CaLaMg$_2$Ni (P4/mmm, No. 123) by r2SCAN meta-GGA -> wavelength (dip in reflectance) 390 nm, reflectance (dip in reflectance) 48 %